Simulation summary

| Compound | Symmetry | Theory | Remark | Result |
|---|---|---|---|---|
| CsCl-type CoAl | - | SCAN | - | unit cell volume (2 atoms) 22.40 Å³ |
| InAu2N | P4/mmm | SevenNet-l3i5 (machine-learned potential) | doubtful: it relaxed to a cell whose proportions differ from the given one's by over 8% | unit cell volume 84.57 Å³; number of atoms in the cell 4 |
| NaAgSe | No. 131 | r2SCAN | - | unit cell volume 138.8 Å³; number of atoms in the cell 6 |
| GaAl2As2Bi | Cm | SCAN | - | unit cell volume (12 atoms) 305.7 Å³; volume per atom 25.47 Å³ |
| rock-salt NbC | - | rVV10 | - | unit cell volume (Z = 4) 92.16 Å³ |
| BAl6P6Sb | No. 160 | r2SCAN | - | unit cell volume (hexagonal axes, 42 atoms) 856.6 Å³ |
| TiMo | No. 65 | SevenNet-l3i5 (machine-learned potential) | - | unit cell volume 64.38 Å³; number of formula units Z 2 |
| ScAu2Ga | No. 194 | r2SCAN | - | unit cell volume (8 atoms) 147.4 Å³ |
| GeSi3O8 | No. 5 | rigid-ion Morse (force field) | - | unit cell volume 347.7 Å³; number of atoms in the cell 24; volume per atom 14.49 Å³ |
| Ca5Bi2O2 | P4/mmm | SCAN | - | unit cell volume 215.5 Å³; number of atoms in the cell 9 |
| Co2NiN | C2221 | r2SCAN | - | unit cell volume 154.7 Å³; number of atoms in the cell 16 |
| Au2AgIn | No. 187 | SevenNet-l3i5 (machine-learned potential) | - | unit cell volume 78.06 Å³; number of atoms in the cell 4 |
| CoPd9Tl2As2 | No. 35 | r2SCAN | - | unit cell volume (28 atoms) 456.4 Å³ |
| CrCuInAl | No. 99 | PBE | not the ground state | unit cell volume 62.29 Å³; number of formula units Z 1; volume per atom 15.57 Å³ |
| alpha-quartz SiO2 | No. 154 | BKS (force field) | - | unit cell volume 114.5 Å³; number of formula units Z 3; volume per atom 12.72 Å³ |
| CaLaInGa | No. 216 | r2SCAN | - | unit cell volume 445.3 Å³; number of formula units Z 4 |
| NaCl-type HfC | - | HSE06 | - | unit cell volume (8 atoms) 99.28 Å³ |
| NaLi3Br4 | Pm-3m | PET-OMAD-S (machine-learned potential) | - | unit cell volume 172.9 Å³; number of atoms in the cell 8 |
| HfGe2O6 | P42/mnm | HSE06 | - | unit cell volume 186.5 Å³; number of atoms in the cell 18 |
| Ag5Cu2 | No. 139 | PBEsol | - | unit cell volume 212.1 Å³; number of atoms in the cell 14 |
| Be2IrO4 | No. 122 | r2SCAN | - | unit cell volume 884.5 Å³; number of atoms in the cell 84 |
| Sc2Zr2Ag | No. 139 | r2SCAN | - | unit cell volume (10 atoms) 221.1 Å³ |
| AgAuSn | R3m | r2SCAN | - | unit cell volume (hexagonal axes, 9 atoms) 184.2 Å³ |
| (NH4)2Co[B6O7(OH)6]2·4H2O | No. 2 | r2SCAN+U+rVV10 | - | unit cell volume (73 atoms) 589.8 Å³ |